Crystal; Symmetry; Case; Functional; Remark; Result
trigonal Ca2PoI2; P-3m1, trigonal; -; r2SCAN+rVV10; -; "area-normalized exfoliation energy 10.6 meV Å⁻²; E_exf per atom 38 meV atom⁻¹; ionisation energy of the monolayer 5.89 eV"
CsKMnF4; I4mm; -; HSE06; -; calculated E_g 4.94 eV
monoclinic ordered LaAl0.25Ga0.75; Cm, monoclinic; (001) in-plane biaxial strain of +2%; r²SCAN; -; frequency of the lowest Γ-point optical mode (negative values denote imaginary frequencies) 65.54 cm-1
C15H20N4; C2/m; -; r2SCAN+rVV10; -; splitting of the top two valence bands 0.04 eV
tetragonal K2MgSiTe4; I-42m, tetragonal; -; r2SCAN+rVV10; -; splitting of the top two valence bands 0.13 eV
tetragonal ordered Mg0.6Zn0.4Se; I-4m2, tetragonal; -; r2SCAN+D3(BJ); -; "frequency of the lowest Γ-point optical mode (negative values denote imaginary frequencies) 45.86 cm-1; mean clamped-ion dielectric constant 5.002; isotropically averaged refractive index n(λ → ∞) 2.236; birefringence Δn (n_e − n_o) -0.032"
monoclinic ordered LiInTe1.5S0.5; C2, monoclinic; -; r2SCAN+rVV10; -; "5s orbital population per In atom (occupied states) 1.1; centroid of the occupied In 5s PDOS (E_VBM = 0) -5.78 eV; 5p orbital population per In atom (occupied states) 1.7; 5s orbital population per Te atom (occupied states) 1.7; centroid of the occupied Te 5s PDOS (E_VBM = 0) -10.35 eV; 5p orbital population per Te atom (occupied states) 4.6"
CuPbBi; F-43m; -; optB88-vdW; -; mean atomic volume 26.4 Å^3/atom
cubic Cu3MnTe4; P-43m, cubic; -; r2SCAN+rVV10; -; "stiffness coefficient c11 54.2 GPa; stiffness coefficient c12 32.7 GPa; stiffness coefficient c44 18.9 GPa"
YPdPtIn; P-6m2; -; r²SCAN; -; ρλ product along the least favorable axis 20.6 ×10⁻¹⁶ Ω m²
rhombohedral Cs2LiHg3F12; R-3, rhombohedral; -; r²SCAN; -; "abs(m_spin) on Hg (SOC) 0.33 μB; abs(m_spin) on F (SOC) 0.16 μB"
hexagonal NbRu2; P-6m2, hexagonal; -; PBEsol; without LO-TO splitting; highest Γ-point phonon frequency 263 cm-1
Cs2H2SiP4O14; P-1; (001) surface, ending in Cs over O and O, from the bulk band edges; r²SCAN; -; surface electron affinity χ 0.27 eV
orthorhombic SrZn(AsO4)(OH); P212121, orthorhombic; -; r²SCAN; -; "energy above the convex hull 0.0 meV atom⁻¹; energy of cohesion 4.50 eV/atom; density 4.79 g/cm3"
orthorhombic Gd3GaO6; Cmc21, orthorhombic; -; r²SCAN; without LO-TO splitting; highest Γ-point phonon frequency 664 cm-1
tetragonal NaGaTe2; P-4m2, tetragonal; -; PBEsol; -; mean atomic volume 33.8 Å^3/atom
tetragonal Li4Ag4Al; I4/mmm, tetragonal; -; r²SCAN; -; "plasma energy 6.06 eV; square root of the mean-square Fermi velocity 8.68 ×10⁵ m/s; electrical resistivity times electron MFP 12.3 ×10⁻¹⁶ Ω m²; ω_p,min 5.92 eV; maximum plasma energy ħω_p 6.34 eV; best-axis ρλ 10.5 ×10⁻¹⁶ Ω m²"
triclinic C2H6ClN5O4; P-1, triclinic; -; r2SCAN + SOC; -; "energy separation of the spin-split valence bands 0.00 meV; linear spin-splitting coefficient for holes 0.00 eV Å; conduction-band spin splitting 0.00 meV; linear spin-splitting coefficient of the conduction band 0.00 eV Å"
cubic CsAu(110)/cubic Ca2Ta2O7(110) heterostructure; -; -; r2SCAN+rVV10 with HSE06 band edges; -; "VBO (CsAu relative to Ca2Ta2O7) 1.42 eV; CBO (CsAu relative to Ca2Ta2O7) -1.22 eV"
CoSi2(001)/Si0.5Ge0.5(001) interface with P substituted for Ge or Si; -; sheet concentration of 1.62×10¹⁴ atoms/cm²; r²SCAN; "the contact is strongly strained; an idealized interface; this method failed its lab check"; "dopant energy at the interface relative to that in bulk Si0.5Ge0.5 -1.10 eV; dopant energy at the interface relative to that in bulk CoSi2 -0.60 eV; solute energy within CoSi2 referenced to that within Si0.5Ge0.5 -0.50 eV"
D019 TiCo3; -; -; r2SCAN + SOC; -; "magnetic anisotropy energy density -3.99 MJ/m³; magnetocrystalline anisotropy (MCA) -0.39 meV per magnetic atom; net spin magnetization 0.80 T"
tetragonal MgInAlTe4; I-4, tetragonal; Mg monovacancy; r2SCAN+rVV10 with HSE06 band edges; further charges may be stable; "(0/+) donor level above the valence band 0.38 eV; (0/+) donor level below the conduction band 1.80 eV; (2-/-) double acceptor level above the valence band 1.09 eV; (2-/-) double acceptor level below the conduction band 1.09 eV"
Tl2OsCl6; I4/mmm; -; r2SCAN+rVV10; -; effective hole mass parallel to the ab plane 2.3 m0
Ba2Pd2Si; Fdd2; -; r²SCAN; -; ρλ product along the least favorable axis 354 ×10⁻¹⁶ Ω m²